{"compound": "Ba2ZrSe2S2", "space_group": "I4/mmm", "system": "electrons", "method": "HSE06 + spin-orbit coupling", "thermopower at 600 K for a doping level of 1e+18 cm⁻³ [μV K⁻¹]": -508, "thermopower at 600 K for a doping level of 1e+19 cm⁻³ [μV K⁻¹]": -309, "thermopower at 600 K for a doping level of 1e+20 cm⁻³ [μV K⁻¹]": -117}
{"compound": "Na2UTeO7", "space_group": "Ama2", "system": "holes", "method": "r2SCAN + spin-orbit coupling", "remark": "The holes are so heavy that they may hop rather than move in bands, which the calculation assumes", "thermopower at 600 K for a doping level of 1e+18 cm⁻³ [μV K⁻¹]": 795, "thermopower at 600 K for a doping level of 1e+19 cm⁻³ [μV K⁻¹]": 597, "thermopower at 600 K for a doping level of 1e+20 cm⁻³ [μV K⁻¹]": 398, "thermopower at 600 K for a doping level of 1e+21 cm⁻³ [μV K⁻¹]": 196}
{"compound": "tetragonal MgNaAs", "space_group": "P4/nmm, no. 129", "system": "electrons", "method": "r2SCAN + spin-orbit coupling", "thermopower at 600 K for a doping level of 1e+18 cm⁻³ [μV K⁻¹]": -362, "thermopower at 600 K for a doping level of 1e+19 cm⁻³ [μV K⁻¹]": -180, "thermopower at 600 K for a doping level of 1e+20 cm⁻³ [μV K⁻¹]": -89}
{"compound": "orthorhombic Ag3PF8", "space_group": "C222, no. 21", "system": "holes", "method": "HSE06 + spin-orbit coupling", "remark": "The holes are so heavy that they may hop rather than move in bands, which the calculation assumes", "thermopower at 600 K for a doping level of 1e+18 cm⁻³ [μV K⁻¹]": 820, "thermopower at 600 K for a doping level of 1e+19 cm⁻³ [μV K⁻¹]": 621, "thermopower at 600 K for a doping level of 1e+20 cm⁻³ [μV K⁻¹]": 423, "thermopower at 600 K for a doping level of 1e+21 cm⁻³ [μV K⁻¹]": 222}
{"compound": "triclinic Mo2CuBiO8", "space_group": "P1, no. 1", "system": "electrons", "method": "HSE06 + spin-orbit coupling", "thermopower at 600 K for a doping level of 1e+18 cm⁻³ [μV K⁻¹]": -754, "thermopower at 600 K for a doping level of 1e+19 cm⁻³ [μV K⁻¹]": -555, "thermopower at 600 K for a doping level of 1e+20 cm⁻³ [μV K⁻¹]": -358, "thermopower at 600 K for a doping level of 1e+21 cm⁻³ [μV K⁻¹]": -171}
{"compound": "Bi4V2O11", "space_group": "Cm", "system": "electrons", "method": "r2SCAN + spin-orbit coupling", "thermopower at 600 K for a doping level of 1e+18 cm⁻³ [μV K⁻¹]": -676, "thermopower at 600 K for a doping level of 1e+19 cm⁻³ [μV K⁻¹]": -479, "thermopower at 600 K for a doping level of 1e+20 cm⁻³ [μV K⁻¹]": -286, "thermopower at 600 K for a doping level of 1e+21 cm⁻³ [μV K⁻¹]": -120}
{"compound": "rhombohedral Li3VO4·6H2O", "space_group": "R3, no. 146", "system": "electrons", "method": "HSE06 + spin-orbit coupling", "remark": "The electrons are so heavy that they may hop rather than move in bands, which the calculation assumes", "thermopower at 600 K for a doping level of 1e+18 cm⁻³ [μV K⁻¹]": -822, "thermopower at 600 K for a doping level of 1e+19 cm⁻³ [μV K⁻¹]": -624, "thermopower at 600 K for a doping level of 1e+20 cm⁻³ [μV K⁻¹]": -425, "thermopower at 600 K for a doping level of 1e+21 cm⁻³ [μV K⁻¹]": -223}
{"compound": "ZrTi2Ni4Sb4", "space_group": "I-42m", "system": "holes", "method": "r2SCAN + spin-orbit coupling", "remark": "The undoped crystal's own electrons and holes change the coefficient by 10 μV/K or more up to 10¹⁸ per cm³ at 600 K and up to 10¹⁹ at 900 K, and the second set's often at heavier doping and lower temperature too. Those values, of which some even have their sign reversed, hang on the gap, and on giving electrons and holes the same relaxation time. HSE06 gives these bands a gap of 0.92 eV", "thermopower at 600 K for a doping level of 1e+18 cm⁻³ [μV K⁻¹]": 687, "thermopower at 600 K for a doping level of 1e+19 cm⁻³ [μV K⁻¹]": 585, "thermopower at 600 K for a doping level of 1e+20 cm⁻³ [μV K⁻¹]": 388, "thermopower at 600 K for a doping level of 1e+21 cm⁻³ [μV K⁻¹]": 195}
{"compound": "alpha-titanium nitride iodide", "space_group": "Pmmn, no. 59", "system": "holes", "method": "r2SCAN + spin-orbit coupling", "remark": "The undoped crystal's own electrons and holes change the coefficient by 10 μV/K or more up to 10¹⁹ per cm³ at 300 K, up to 10²⁰ at 600 K and up to 10²⁰ at 900 K, and the second set's often at heavier doping and lower temperature too. Those values, of which some even have their sign reversed, hang on the gap, and on giving electrons and holes the same relaxation time. r2SCAN usually makes a gap too narrow. HSE06 gives these bands a gap of 0.47 eV", "thermopower at 600 K for a doping level of 1e+18 cm⁻³ [μV K⁻¹]": -5, "thermopower at 600 K for a doping level of 1e+19 cm⁻³ [μV K⁻¹]": 33, "thermopower at 600 K for a doping level of 1e+20 cm⁻³ [μV K⁻¹]": 147, "thermopower at 600 K for a doping level of 1e+21 cm⁻³ [μV K⁻¹]": 117}
{"compound": "LaSiO3F", "space_group": "P-62c", "system": "holes", "method": "r2SCAN + spin-orbit coupling", "thermopower at 600 K for a doping level of 1e+18 cm⁻³ [μV K⁻¹]": 769, "thermopower at 600 K for a doping level of 1e+19 cm⁻³ [μV K⁻¹]": 570, "thermopower at 600 K for a doping level of 1e+20 cm⁻³ [μV K⁻¹]": 372, "thermopower at 600 K for a doping level of 1e+21 cm⁻³ [μV K⁻¹]": 178}
{"compound": "hexagonal potassium diselenide", "space_group": "P-62m, no. 189", "system": "electrons", "method": "r2SCAN + spin-orbit coupling", "remark": "The undoped crystal's own electrons and holes change the coefficient by 10 μV/K or more up to 10¹⁸ per cm³ at 900 K, and the second set's often at heavier doping and lower temperature too. Those values hang on the gap, and on giving electrons and holes the same relaxation time. r2SCAN usually makes a gap too narrow. HSE06 gives these bands a gap of 1.54 eV", "thermopower at 600 K for a doping level of 1e+18 cm⁻³ [μV K⁻¹]": -630, "thermopower at 600 K for a doping level of 1e+19 cm⁻³ [μV K⁻¹]": -433, "thermopower at 600 K for a doping level of 1e+20 cm⁻³ [μV K⁻¹]": -249, "thermopower at 600 K for a doping level of 1e+21 cm⁻³ [μV K⁻¹]": -105}
{"compound": "CoP2", "space_group": "P21/c", "system": "electrons", "method": "r2SCAN + spin-orbit coupling", "remark": "The undoped crystal's own electrons and holes change the coefficient by 10 μV/K or more up to 10¹⁹ per cm³ at 600 K and up to 10²⁰ at 900 K, and the second set's often at heavier doping and lower temperature too. Those values, of which some even have their sign reversed, hang on the gap, and on giving electrons and holes the same relaxation time. r2SCAN usually makes a gap too narrow. HSE06 gives these bands a gap of 0.77 eV", "thermopower at 600 K for a doping level of 1e+18 cm⁻³ [μV K⁻¹]": -149, "thermopower at 600 K for a doping level of 1e+19 cm⁻³ [μV K⁻¹]": -553, "thermopower at 600 K for a doping level of 1e+20 cm⁻³ [μV K⁻¹]": -386, "thermopower at 600 K for a doping level of 1e+21 cm⁻³ [μV K⁻¹]": -188}
{"compound": "triclinic CrSr2N3", "space_group": "P-1, no. 2", "system": "electrons", "method": "r2SCAN + spin-orbit coupling", "remark": "The undoped crystal's own electrons and holes change the coefficient by 10 μV/K or more up to 10¹⁹ per cm³ at 900 K, and the second set's often at heavier doping and lower temperature too. Those values hang on the gap, and on giving electrons and holes the same relaxation time. r2SCAN usually makes a gap too narrow. HSE06 gives these bands a gap of 1.94 eV", "thermopower at 600 K for a doping level of 1e+18 cm⁻³ [μV K⁻¹]": -699, "thermopower at 600 K for a doping level of 1e+19 cm⁻³ [μV K⁻¹]": -506, "thermopower at 600 K for a doping level of 1e+20 cm⁻³ [μV K⁻¹]": -308, "thermopower at 600 K for a doping level of 1e+21 cm⁻³ [μV K⁻¹]": -123}
{"compound": "tetragonal zinc gallium telluride", "space_group": "P-42m, no. 111", "system": "electrons", "method": "HSE06 + spin-orbit coupling", "thermopower at 600 K for a doping level of 1e+18 cm⁻³ [μV K⁻¹]": -496, "thermopower at 600 K for a doping level of 1e+19 cm⁻³ [μV K⁻¹]": -305, "thermopower at 600 K for a doping level of 1e+20 cm⁻³ [μV K⁻¹]": -143}
{"compound": "In3GaO6", "space_group": "Ia-3", "system": "holes", "method": "HSE06 + spin-orbit coupling", "thermopower at 600 K for a doping level of 1e+18 cm⁻³ [μV K⁻¹]": 832, "thermopower at 600 K for a doping level of 1e+19 cm⁻³ [μV K⁻¹]": 634, "thermopower at 600 K for a doping level of 1e+20 cm⁻³ [μV K⁻¹]": 435, "thermopower at 600 K for a doping level of 1e+21 cm⁻³ [μV K⁻¹]": 238}
{"compound": "monoclinic ScCuAs2O7", "space_group": "C2, no. 5", "system": "holes", "method": "HSE06 + spin-orbit coupling", "thermopower at 600 K for a doping level of 1e+18 cm⁻³ [μV K⁻¹]": 795, "thermopower at 600 K for a doping level of 1e+19 cm⁻³ [μV K⁻¹]": 596, "thermopower at 600 K for a doping level of 1e+20 cm⁻³ [μV K⁻¹]": 398, "thermopower at 600 K for a doping level of 1e+21 cm⁻³ [μV K⁻¹]": 197}
{"compound": "MgAgAs-type SnAuHo", "system": "holes", "method": "HSE06", "thermopower at 600 K for a doping level of 1e+18 cm⁻³ [μV K⁻¹]": 9, "thermopower at 600 K for a doping level of 1e+19 cm⁻³ [μV K⁻¹]": 117, "thermopower at 600 K for a doping level of 1e+20 cm⁻³ [μV K⁻¹]": 184, "thermopower at 600 K for a doping level of 1e+21 cm⁻³ [μV K⁻¹]": 55}
{"compound": "xenotime yttrium phosphate", "space_group": "I41/amd, no. 141", "system": "holes", "method": "r2SCAN + spin-orbit coupling", "thermopower at 600 K for a doping level of 1e+18 cm⁻³ [μV K⁻¹]": 801, "thermopower at 600 K for a doping level of 1e+19 cm⁻³ [μV K⁻¹]": 603, "thermopower at 600 K for a doping level of 1e+20 cm⁻³ [μV K⁻¹]": 407, "thermopower at 600 K for a doping level of 1e+21 cm⁻³ [μV K⁻¹]": 228}
{"compound": "orthorhombic Mg2SrO3", "space_group": "Immm, no. 71", "system": "holes", "method": "HSE06 + spin-orbit coupling", "thermopower at 600 K for a doping level of 1e+18 cm⁻³ [μV K⁻¹]": 634, "thermopower at 600 K for a doping level of 1e+19 cm⁻³ [μV K⁻¹]": 437, "thermopower at 600 K for a doping level of 1e+20 cm⁻³ [μV K⁻¹]": 251, "thermopower at 600 K for a doping level of 1e+21 cm⁻³ [μV K⁻¹]": 139}
{"compound": "tetragonal CdAg2GeO4", "space_group": "I-4, no. 82", "system": "electrons", "method": "HSE06 + spin-orbit coupling", "thermopower at 600 K for a doping level of 1e+18 cm⁻³ [μV K⁻¹]": -419, "thermopower at 600 K for a doping level of 1e+19 cm⁻³ [μV K⁻¹]": -228, "thermopower at 600 K for a doping level of 1e+20 cm⁻³ [μV K⁻¹]": -78}
{"compound": "orthorhombic lead(II) oxide", "space_group": "Pnma, no. 62", "system": "electrons", "method": "HSE06 + spin-orbit coupling", "thermopower at 600 K for a doping level of 1e+18 cm⁻³ [μV K⁻¹]": -550, "thermopower at 600 K for a doping level of 1e+19 cm⁻³ [μV K⁻¹]": -354, "thermopower at 600 K for a doping level of 1e+20 cm⁻³ [μV K⁻¹]": -176, "thermopower at 600 K for a doping level of 1e+21 cm⁻³ [μV K⁻¹]": -49}
{"compound": "tetragonal ZnHgS2", "space_group": "P-4m2, no. 115", "system": "electrons", "method": "r2SCAN + spin-orbit coupling", "thermopower at 600 K for a doping level of 1e+18 cm⁻³ [μV K⁻¹]": -316, "thermopower at 600 K for a doping level of 1e+19 cm⁻³ [μV K⁻¹]": -142, "thermopower at 600 K for a doping level of 1e+20 cm⁻³ [μV K⁻¹]": -46}
{"compound": "triclinic Na2HPO4·H2O", "space_group": "P-1, no. 2", "system": "electrons", "method": "HSE06 + spin-orbit coupling", "thermopower at 600 K for a doping level of 1e+18 cm⁻³ [μV K⁻¹]": -494, "thermopower at 600 K for a doping level of 1e+19 cm⁻³ [μV K⁻¹]": -299, "thermopower at 600 K for a doping level of 1e+20 cm⁻³ [μV K⁻¹]": -124}
{"compound": "triclinic cyclopentadienylzirconium tribromide", "space_group": "P-1, no. 2", "system": "electrons", "method": "HSE06 + spin-orbit coupling", "remark": "The electrons are so heavy that they may hop rather than move in bands, which the calculation assumes", "thermopower at 600 K for a doping level of 1e+18 cm⁻³ [μV K⁻¹]": -786, "thermopower at 600 K for a doping level of 1e+19 cm⁻³ [μV K⁻¹]": -588, "thermopower at 600 K for a doping level of 1e+20 cm⁻³ [μV K⁻¹]": -389, "thermopower at 600 K for a doping level of 1e+21 cm⁻³ [μV K⁻¹]": -184}
{"compound": "tetragonal RbAlN4H8", "space_group": "P4/n, no. 85", "system": "electrons", "method": "r2SCAN + spin-orbit coupling", "thermopower at 600 K for a doping level of 1e+18 cm⁻³ [μV K⁻¹]": -475, "thermopower at 600 K for a doping level of 1e+19 cm⁻³ [μV K⁻¹]": -280, "thermopower at 600 K for a doping level of 1e+20 cm⁻³ [μV K⁻¹]": -111}
{"compound": "rhombohedral silver hexafluoroarsenate", "space_group": "R-3, no. 148", "system": "holes", "method": "r2SCAN + spin-orbit coupling", "remark": "The holes are so heavy that they may hop rather than move in bands, which the calculation assumes", "thermopower at 600 K for a doping level of 1e+18 cm⁻³ [μV K⁻¹]": 901, "thermopower at 600 K for a doping level of 1e+19 cm⁻³ [μV K⁻¹]": 703, "thermopower at 600 K for a doping level of 1e+20 cm⁻³ [μV K⁻¹]": 504, "thermopower at 600 K for a doping level of 1e+21 cm⁻³ [μV K⁻¹]": 304}
{"compound": "chalcopyrite cadmium germanium arsenide", "space_group": "I-42d, no. 122", "system": "electrons", "method": "HSE06 + spin-orbit coupling", "thermopower at 600 K for a doping level of 1e+18 cm⁻³ [μV K⁻¹]": -202, "thermopower at 600 K for a doping level of 1e+19 cm⁻³ [μV K⁻¹]": -75}
{"compound": "NaCuO", "space_group": "I4/mmm", "system": "electrons", "method": "r2SCAN + spin-orbit coupling", "thermopower at 600 K for a doping level of 1e+18 cm⁻³ [μV K⁻¹]": -646, "thermopower at 600 K for a doping level of 1e+19 cm⁻³ [μV K⁻¹]": -448, "thermopower at 600 K for a doping level of 1e+20 cm⁻³ [μV K⁻¹]": -259, "thermopower at 600 K for a doping level of 1e+21 cm⁻³ [μV K⁻¹]": -95}
{"compound": "orthorhombic perovskite barium titanate", "system": "holes", "method": "r2SCAN + spin-orbit coupling", "thermopower at 600 K for a doping level of 1e+18 cm⁻³ [μV K⁻¹]": 784, "thermopower at 600 K for a doping level of 1e+19 cm⁻³ [μV K⁻¹]": 586, "thermopower at 600 K for a doping level of 1e+20 cm⁻³ [μV K⁻¹]": 388, "thermopower at 600 K for a doping level of 1e+21 cm⁻³ [μV K⁻¹]": 195}
{"compound": "HP-KB3O5", "space_group": "C2/c", "system": "holes", "method": "r2SCAN + spin-orbit coupling", "remark": "The holes are so heavy that they may hop rather than move in bands, which the calculation assumes", "thermopower at 600 K for a doping level of 1e+18 cm⁻³ [μV K⁻¹]": 757, "thermopower at 600 K for a doping level of 1e+19 cm⁻³ [μV K⁻¹]": 558, "thermopower at 600 K for a doping level of 1e+20 cm⁻³ [μV K⁻¹]": 360, "thermopower at 600 K for a doping level of 1e+21 cm⁻³ [μV K⁻¹]": 160}
{"compound": "SrGe2O5", "space_group": "C2/c", "system": "electrons", "method": "HSE06 + spin-orbit coupling", "thermopower at 600 K for a doping level of 1e+18 cm⁻³ [μV K⁻¹]": -448, "thermopower at 600 K for a doping level of 1e+19 cm⁻³ [μV K⁻¹]": -254, "thermopower at 600 K for a doping level of 1e+20 cm⁻³ [μV K⁻¹]": -94}
{"compound": "Ge3Si13", "space_group": "P1", "system": "electrons", "method": "r2SCAN + spin-orbit coupling", "remark": "The undoped crystal's own electrons and holes change the coefficient by 10 μV/K or more up to 10¹⁹ per cm³ at 900 K, and the second set's often at heavier doping and lower temperature too. Those values hang on the gap, and on giving electrons and holes the same relaxation time. r2SCAN usually makes a gap too narrow. HSE06 gives these bands a gap of 1.06 eV", "thermopower at 600 K for a doping level of 1e+18 cm⁻³ [μV K⁻¹]": -592, "thermopower at 600 K for a doping level of 1e+19 cm⁻³ [μV K⁻¹]": -401, "thermopower at 600 K for a doping level of 1e+20 cm⁻³ [μV K⁻¹]": -212, "thermopower at 600 K for a doping level of 1e+21 cm⁻³ [μV K⁻¹]": -75}